First-principles data

* AgPt in P4/nmm: PBEsol lowest optical phonon at the zone centre (negative if imaginary) 81.63 cm⁻¹, mean linear thermal expansion coefficient at 300 K 11.50 10⁻⁶/K, mean Grüneisen parameter at 300 K 2.457, heat capacity at constant pressure at 300 K 50.62 J/(mol K), entropy at 298.15 K 80.44 J/(mol K)
* orthorhombic Sc2AsSe in Pmmn: PET-OMAD-S (machine-learned potential) lowest optical phonon at the zone centre (negative if imaginary) 91.35 cm⁻¹, mean linear thermal expansion coefficient at 300 K 10.86 10⁻⁶/K, mean Grüneisen parameter at 300 K 1.418, heat capacity at constant pressure at 300 K 94.40 J/(mol K), entropy at 298.15 K 121.92 J/(mol K)
* half-Heusler TiIrAs in F-43m: PBEsol lowest optical phonon at the zone centre (negative if imaginary) 205.1 cm⁻¹, mean linear thermal expansion coefficient at 300 K 6.556 10⁻⁶/K, mean Grüneisen parameter at 300 K 1.631, heat capacity at constant pressure at 300 K 69.45 J/(mol K), entropy at 298.15 K 87.63 J/(mol K), birefringence (extraordinary less ordinary index) 0.000
* rhombohedral barium gold nitride Ba2AuN in R-3m: PBEsol lowest optical phonon at the zone centre (negative if imaginary) 54.63 cm⁻¹, mean linear thermal expansion coefficient at 300 K 11.04 10⁻⁶/K, mean Grüneisen parameter at 300 K 0.954, heat capacity at constant pressure at 300 K 96.92 J/(mol K), entropy at 298.15 K 188.40 J/(mol K)
* cubic intermetallic BaSrPb in F-43m: r²SCAN lowest optical phonon at the zone centre (negative if imaginary) 80.49 cm⁻¹, mean linear thermal expansion coefficient at 300 K 15.54 10⁻⁶/K, mean Grüneisen parameter at 300 K 1.222, heat capacity at constant pressure at 300 K 75.30 J/(mol K), entropy at 298.15 K 159.87 J/(mol K)
* Sc2O2Te in P-3m1: r²SCAN lowest optical phonon at the zone centre (negative if imaginary) 120.3 cm⁻¹, mean linear thermal expansion coefficient at 300 K 10.73 10⁻⁶/K, thermal expansion coefficient across the c axis at 300 K 11.22 10⁻⁶/K, thermal expansion coefficient along the c axis at 300 K 9.764 10⁻⁶/K, mean Grüneisen parameter at 300 K 1.731, heat capacity at constant pressure at 300 K 107.50 J/(mol K)
* WC-type NbN in P-6m2: PET-OMAD-S (machine-learned potential) lowest optical phonon at the zone centre (negative if imaginary) 505.5 cm⁻¹, mean linear thermal expansion coefficient at 300 K 5.513 10⁻⁶/K, thermal expansion coefficient across the c axis at 300 K 6.423 10⁻⁶/K, thermal expansion coefficient along the c axis at 300 K 3.695 10⁻⁶/K, mean Grüneisen parameter at 300 K 1.658, heat capacity at constant pressure at 300 K 37.90 J/(mol K) [experimental value: NbN (cubic, Fm-3m): linear thermal expansion coefficient = 10.1 10⁻⁶/K (293 to 1273 K); NbN (phase not stated): heat capacity = 43.35 J/(mol K) (298 K)]
* tetragonal MgBeGe2As4 in I-4: PBEsol lowest optical phonon at the zone centre (negative if imaginary) 73.06 cm⁻¹, mean linear thermal expansion coefficient at 300 K 4.974 10⁻⁶/K, mean Grüneisen parameter at 300 K 0.579, heat capacity at constant pressure at 300 K 179.04 J/(mol K), entropy at 298.15 K 240.00 J/(mol K)
* tetragonal Al5P2As3 in I-4m2: PET-OMAD-S (machine-learned potential) lowest optical phonon at the zone centre (negative if imaginary) 72.15 cm⁻¹, mean linear thermal expansion coefficient at 300 K 2.643 10⁻⁶/K, mean Grüneisen parameter at 300 K 0.355, heat capacity at constant pressure at 300 K 216.1 J/(mol K), entropy at 298.15 K 263.9 J/(mol K)
* tetragonal InGa3P2As2 in P-4m2: r²SCAN lowest optical phonon at the zone centre (negative if imaginary) 54.09 cm⁻¹, mean linear thermal expansion coefficient at 300 K 5.680 10⁻⁶/K, mean Grüneisen parameter at 300 K 0.767, heat capacity at constant pressure at 300 K 182.24 J/(mol K), entropy at 298.15 K 243.60 J/(mol K)
* NiCo2Si3 in P4/mmm: PBEsol lowest optical phonon at the zone centre (negative if imaginary) 99.39 cm⁻¹, mean linear thermal expansion coefficient at 300 K 14.36 10⁻⁶/K, mean Grüneisen parameter at 300 K 2.678, heat capacity at constant pressure at 300 K 141.84 J/(mol K), entropy at 298.15 K 166.92 J/(mol K)
* CaLaS2 in P4/mmm: PET-OMAD-S (machine-learned potential) lowest optical phonon at the zone centre (negative if imaginary) 101.9 cm⁻¹, mean linear thermal expansion coefficient at 300 K 21.91 10⁻⁶/K, thermal expansion coefficient across the c axis at 300 K 20.80 10⁻⁶/K, thermal expansion coefficient along the c axis at 300 K 24.14 10⁻⁶/K, mean Grüneisen parameter at 300 K 2.760, heat capacity at constant pressure at 300 K 98.16 J/(mol K)
* B2PN in R3m: PET-OMAD-S (machine-learned potential) lowest optical phonon at the zone centre (negative if imaginary) 287.9 cm⁻¹, mean linear thermal expansion coefficient at 300 K 4.320 10⁻⁶/K, thermal expansion coefficient across the c axis at 300 K 5.791 10⁻⁶/K, thermal expansion coefficient along the c axis at 300 K 1.379 10⁻⁶/K, mean Grüneisen parameter at 300 K 1.107, heat capacity at constant pressure at 300 K 52.72 J/(mol K)
* orthorhombic SiSn in Pnnm: PET-OMAD-S (machine-learned potential) lowest optical phonon at the zone centre (negative if imaginary) 44.38 cm⁻¹, mean linear thermal expansion coefficient at 300 K 4.029 10⁻⁶/K, mean Grüneisen parameter at 300 K 0.502, heat capacity at constant pressure at 300 K 44.96 J/(mol K), entropy at 298.15 K 65.12 J/(mol K)
* monoclinic tin silicide SnSi3 in P2/m: PET-OMAD-S (machine-learned potential) lowest optical phonon at the zone centre (negative if imaginary) 38.84 cm⁻¹, mean linear thermal expansion coefficient at 300 K 3.357 10⁻⁶/K, mean Grüneisen parameter at 300 K 0.459, heat capacity at constant pressure at 300 K 86.04 J/(mol K), entropy at 298.15 K 104.40 J/(mol K)
* cubic intermetallic NbVMo2 in Fm-3m: r²SCAN lowest optical phonon at the zone centre (negative if imaginary) 205.2 cm⁻¹, mean linear thermal expansion coefficient at 300 K 6.088 10⁻⁶/K, mean Grüneisen parameter at 300 K 1.667, heat capacity at constant pressure at 300 K 94.72 J/(mol K), entropy at 298.15 K 112.28 J/(mol K)